| Compound | Symmetry | System | Method | Remark | Result |
|---|---|---|---|---|---|
| Rb3Ac2NpSe6 | C2/m | - | r2SCAN+rVV10 | - | site-resolved magnetic moment (Np) 3.78 μB |
| interface of In0.25Ga0.75As0.25Sb0.75 with Al0.0625Ga0.9375As0.0625Sb0.9375 on GaSb(001) | - | - | HSE06 with spin–orbit coupling | - | conduction band step from the first layer to the second layer 0.259 eV; valence band step from the second layer to the first layer -0.0187 eV; theoretical band gap of the first layer 0.323 eV; theoretical band gap of the second layer 0.563 eV |
| Cu2GaAlSe4 | I-42m | Mg on Cu's site | HSE06 hybrid DFT | - | (+1/0) level relative to the valence band maximum 1.35 eV; (+1/0) level's depth below the conduction band minimum 0.02 eV |
| VPd3 | P6_3/mmc | double counting: fixed, bands: r2scan, kelvin: 600 | r2SCAN+DMFT at 600 K with a fixed double counting | - | change in resistivity ρ on lowering the assumed scattering rate from Γ to Γ/10 29 %; paramagnetic DMFT electronic thermal conductivity at 600 K 13.3 W/m·K |
| Pd6Ga2P | P-62m | - | r2SCAN meta-GGA | - | Bader partial charge averaged over Pd sites -0.21 e; Bader partial charge averaged over Ga sites 0.61 e; Bader partial charge averaged over P sites 0.02 e |
| Au6ZnSb | C2/m | - | r2SCAN meta-GGA | - | Au 5d orbital occupancy per atom 9.7; Au 5d-band center vs. EF (occupied states) -4.46 eV; Zn 3d orbital occupancy per atom 10; Zn 3d-band center vs. EF (occupied states) -7.59 eV; Sb 5s orbital occupancy per atom 1.9; Sb 5s-band center vs. EF (occupied states) -9.35 eV |
| Cu2MgO4 | I4_1/a | neutral Cu vacancy (V_Cu), μ_Cu at the Cu-rich limit | r2SCAN meta-GGA | - | defect formation enthalpy ΔHf 4.13 eV |
| CuInSiTe4 | I-4 | Mn substituting for Cu (Mn_Cu), 1 in every 5 substituted | HSE06 hybrid DFT | - | theoretical maximum bandgap in the neighbourhood of the Fermi energy 1.439 eV; net spin magnetization integrated over the cell 4 μB; largest on-site spin moment 4.398 μB |
| Pb3CdSSe3 | Imm2 | 2D sheet, 1-layer | SCAN | doubtful | surface ionization energy 4.73 eV |
| Sr2Mg4AgAu3 | P-4m2 | - | r2SCAN meta-GGA | - | CIELAB lightness L* 90; a* value 0.00; CIELAB b* 0.00; metric chroma C*ab 0.00 |
| Al2GeSe4 | Cccm | - | r2SCAN meta-GGA | - | density of states effective mass for electrons 2.2 m₀; conduction-band effective DOS at 300 K 8.1e+19 per cm³; energy separation between the two lowest conduction bands 0.00 eV; hole eff. mass 0.57 m₀; hole density-of-states effective mass 0.86 m₀; valence-band effective DOS at 300 K 2e+19 per cm³ |
| C20H23N3O6S2 | P1 | - | r2SCAN+rVV10 | - | energy separation ΔE to the next valence band 1.61 eV |
| ZnAl2SnP4 | I-42m | - | r2SCAN meta-GGA | - | B0 82 GPa |
| V6Mn5Ge | Immm | - | r2SCAN meta-GGA | - | V–Mn nearest-neighbor distance 2.58 Å; V–Ge nearest-neighbor distance 2.63 Å |
| RaCrN2 | Cmce | - | r2SCAN meta-GGA | - | Bader partial charge averaged over Ra sites 1.47 e; Bader partial charge averaged over Cr sites 1.53 e; Bader partial charge averaged over N sites -1.50 e |
| BaSrCaMgSi2O8 | P3m1 | - | r2SCAN meta-GGA | - | maximum electronic contribution to the Pockels coefficient 0.09 pm/V |